First-principles data

Ba$_{5}$Nb$_{2}$O$_{11}$ in C2/c, monoclinic by DD-RSH-CAM with spin-orbit coupling → calculated bandgap 5.63 eV
Ca$_{4}$PdRh in C2/c, monoclinic by r2SCAN meta-GGA → calculated bandgap 0.00 eV
Ba$_{2}$HfO$_{4}$ in I4/mmm, tetragonal by HSE06 hybrid DFT → calculated bandgap 4.89 eV
beta-gallium(II) sulfide in P6$_{3}$/mmc, hexagonal, uniaxial strain ∥ [0001]: -1.5% by r²SCAN+rVV10 → calculated bandgap 1.78 eV [lab value: unstrained GaS (P63/mmc): band gap = 2.5 eV]
Cu$_{2}$GeSTe$_{3}$Zn in Cm, monoclinic, uniaxial strain ∥ [010]: +3.6% by LDA+U → calculated bandgap 0.00 eV
yttrium(III) iodide in R-3, rhombohedral by HSE06 hybrid DFT → calculated bandgap 3.67 eV
TlBiTe2 in R-3m, on the r2SCAN+rVV10 structure by r²SCANh → calculated bandgap 0.87 eV
SSeTeZn$_{3}$ in Cm, monoclinic, shear strain of +1.12% between the [001] and [010] directions by r²SCANh → calculated bandgap 2.21 eV
RbCm(SO$_{4}$)$_{2}$ in P2/c, monoclinic by HSE06 hybrid DFT → calculated bandgap 7.01 eV
Bi$_{2}$Pd$_{2}$RuZr$_{2}$ in I4/mmm, tetragonal by r2SCAN meta-GGA → calculated bandgap 0.00 eV
Al$_{3}$LaNi$_{2}$ in P6/mmm, hexagonal by r2SCAN meta-GGA → calculated bandgap 0.00 eV
Au$_{2}$K$_{2}$S$_{4}$Sn in P-1, triclinic, structure from r2SCAN with the rVV10 vdW correction by PBE0 → calculated bandgap 3.36 eV [lab value: band gap = 2.78 eV]